{"compound": "Ga1 Gd1 Ge2 Zn1", "space_group": "P3m1", "method": "r2SCAN", "conventional cell volume [Å³]": 104.1, "number of formula units Z": 1}